Calculations on CuGa5 [P21/m] with r²SCAN yield an interband contribution to ε_2 at 3 eV of 17 and an interband contribution to ε_2 at 5 eV of 4.4.